Computed values

CaInTe₂ (P-3m1)
functional: r²SCAN
ħω_p,a: 2.51 eV
unscreened plasma frequency along b: 2.51 eV
ωp (E ∥ c): 0.23 eV